First-principles data

r2SCAN run on amorphous Al25Hf15Si15W45 (remark: a learned potential made the glass; some cells are partly ordered) finished: DOS at the Fermi level = 0.49 per eV per atom, γ_band = 1.4 ×10⁻⁴ k_B/K per atom
r2SCAN run on amorphous W78Al22 (remark: a learned potential made the glass; some cells are partly ordered) finished: DOS at the Fermi level = 0.56 per eV per atom, γ_band = 1.6 ×10⁻⁴ k_B/K per atom
r2SCAN+rVV10 run on K3YbAt6 (C2) finished: DOS at the Fermi level = 0.39 per eV per atom, bare linear specific-heat coefficient γb = 9.1 mJ/(mol K²), ρ_calc = 5.38 g/cm3, formation energy with SOC = -1.210 eV/atom, Fermi-level DOS including spin-orbit effects = 0.67 per eV per atom
r2SCAN run on amorphous Mo44B40N10W6 (remark: a learned potential made the glass) finished: DOS at the Fermi level = 0.42 per eV per atom, γ_band = 1.19 ×10⁻⁴ k_B/K per atom
r2SCAN+U run on Cu2CoO4 (Fd-3m) finished: DOS at the Fermi level = 0.06 per eV per atom, bare linear specific-heat coefficient γb = 1.05 mJ/(mol K²), ρ_calc = 5.91 g/cm3
r2SCAN run on amorphous B40Hf8W52 (remark: a learned potential made the glass) finished: DOS at the Fermi level = 0.39 per eV per atom, γ_band = 1.12 ×10⁻⁴ k_B/K per atom
r2SCAN run on amorphous Al10Cu30Ni5Zr55 (remark: a learned potential made the glass) finished: DOS at the Fermi level = 0.85 per eV per atom, γ_band = 2.4 ×10⁻⁴ k_B/K per atom
r2SCAN run on amorphous Ti53Zr47 (remark: a learned potential made the glass; some cells are partly ordered) finished: DOS at the Fermi level = 1.2 per eV per atom, γ_band = 3.5 ×10⁻⁴ k_B/K per atom